Computed values

r2SCAN+rVV10 gives copper(II) hexafluorosilicate (space group P$\bar{3}$1c, trigonal) a volume of the conventional unit cell of 163.7 Å³ and a number of formula units Z of 2. r2SCAN+rVV10 predicts that CrSeI (space group P2$_1$/m, monoclinic) has a volume of the conventional unit cell (Z = 2) of 161.3 Å³ and a volume per atom of 26.88 Å³.